Calculated properties

Compound; Space group; Functional; Total magnetic moment per atom [μ_B/atom]
Rb2NaGaF6; Fm-3m; r2SCAN; 0.0
BaBi2Se4; R-3m, #166; r2SCAN+rVV10; 0.0
Eu2As2O7; P1, #1; r2SCAN; 1.2
CrTiO4; I-4, #82; r2SCAN+U; 0.3
Ce2ONSe; P3m1, #156; r2SCAN; 0.2
Sc7Au2Se2; Imm2, #44; r2SCAN; 0.2
Si2Se; Cmcm, #63; HSE06+D3; 0.0
RbLuF4; P2_1/c, #14; r2SCAN; 0.0